First-principles data

1. NaGaTeS (space group Cc, no. 9): r²SCAN+rVV10 volume 26.3 Å3/atom